DFT results

compound; symmetry; theory; isobaric heat capacity Cp at 300 K from r2SCAN with a Hubbard U correction [J/(mol K)]; experiment
AlFeAc2O6; Fm-3m; r²SCAN+U, quasi-harmonic to first order, at constant pressure, with the electrons' part, if any; 204; -
Al2MnBeO6; P-1; r²SCAN+U, quasi-harmonic to first order, at constant pressure, with the electrons' part, if any; 158; -
AlCoSm2O6; R-3; r²SCAN+U, quasi-harmonic to first order, at constant pressure, with the electrons' part, if any; 190; -
NiGe(BO3)2; R-3; r²SCAN+U, quasi-harmonic to first order, at constant pressure; 150; -
wurtzite manganese(II) oxide (MnO); -; r²SCAN+U, quasi-harmonic to first order, at constant pressure; 41.2; MnO (manganosite, Fm-3m): heat capacity 45.44 J/(mol K) (298 K)